Simulation summary

Calculations on SiTe (C2) with r2SCAN+rVV10 and r2SCAN yield a 46 component of the elastic stiffness tensor in Voigt notation of 2.6 GPa.